Computed values

We ran r2SCAN with HSE06 band edges on cobalt on the titanium site in Ca4TiN4 (#2) and found that its (2+/1+) CTL above the VBM is 0.41 eV, its (2+/1+) CTL below the CBM is 2.08 eV, its (1+/0) CTL above the VBM is 1.07 eV, its donor ionization energy (1+/0) is 1.41 eV, its acceptor ionization energy (0/1−) is 1.70 eV and its (0/1−) CTL below the CBM is 0.78 eV.